1. orthorhombic Zr$_2$BN [Cmcm, No. 63]: r²SCAN Debye temperature from elastic constants 618.5 K
2. orthorhombic Ti$_2$NbAl$_5$ [Pmmm, No. 47]: HSE06 Debye temperature from elastic constants 603.6 K
3. orthorhombic OsRuAl$_4$ [Pmc2$_1$, No. 26], 1/1 SL: PET-MAD-S 1.6 (machine-learned potential) Debye temperature from elastic constants 494.3 K
4. Ba3SiAlSn2 [Imm2], on the lattice of Ba3GaAlSn2: PBEsol Debye temperature from elastic constants 207.7 K
5. monoclinic Hf$_4$Pt$_3$Au [Pm, No. 6]: r²SCAN Debye temperature from elastic constants 237.7 K
6. rhombohedral MgSc$_2$HfO$_6$ [R$\bar{3}$, No. 148]: PBEsol Debye temperature from elastic constants 534.2 K
7. Gd2La2O3N [Pm]: SevenNet-l3i5 (machine-learned potential) Debye temperature from elastic constants 336.8 K
8. monoclinic Na$_2$Cu$_2$HfTe$_4$ [C2/m, No. 12]: PBEsol Debye temperature from elastic constants 164.1 K
9. orthorhombic InAl$_3$P$_2$Sb$_2$ [Cmm2, No. 35]: PET-MAD-S 1.6 (machine-learned potential) Debye temperature from elastic constants 312.2 K
10. Al6N3PAs2 [P31m]: PBEsol Debye temperature from elastic constants 498.4 K
11. monoclinic Ta$_2$VCo$_2$Mo [C2/m, No. 12]: HSE06 Debye temperature from elastic constants 399.1 K
12. NbV3Au3 [P6mm]: PET-OMat-S (machine-learned potential) (remark: not the ground state) Debye temperature from elastic constants 280.0 K
13. orthorhombic Ba$_3$La [Cmmm, No. 65]: HISS Debye temperature from elastic constants 115.2 K
14. trigonal FrKAgAuTe$_2$ [P3m1, No. 156], 1/1 SL: PET-MAD-S 1.6 (machine-learned potential) Debye temperature from elastic constants 120.2 K
15. In5PN2Sb2 [C2/m]: PBEsol Debye temperature from elastic constants 209.5 K
16. Ta2Co3NiSi4 [C222], on the lattice of Hf2Co3NiSi4: r²SCAN Debye temperature from elastic constants 437.3 K
17. monoclinic Ta$_2$W$_2$Ti [C2/m, No. 12]: PBEsol Debye temperature from elastic constants 294.6 K
18. rhombohedral Ti$_2$Pt$_2$GeSi [R3m, No. 160]: PBEsol Debye temperature from elastic constants 349.1 K
19. tetragonal HfIrAg$_2$ [P4/mmm, No. 123]: PBEsol Debye temperature from elastic constants 212.7 K
20. monoclinic Li$_2$YSbSe$_4$ [P2/m, No. 10]: PET-OMAD-S (machine-learned potential) Debye temperature from elastic constants 265.1 K
21. orthorhombic TaW$_3$N$_4$ [Amm2, No. 38]: PBEsol Debye temperature from elastic constants 536.7 K
22. orthorhombic GeSi$_3$C$_3$Sn [Amm2, No. 38]: PET-OMat-S (machine-learned potential) Debye temperature from elastic constants 599.3 K
23. tetragonal Co$_2$Al$_2$SiGe [P4mm, No. 99], 1/1 SL: PET-OMat-S (machine-learned potential) Debye temperature from elastic constants 491.1 K
24. cubic PdSi$_2$ [Fm$\bar{3}$m, No. 225]: PET-MAD-S 1.6 (machine-learned potential) Debye temperature from elastic constants 208.2 K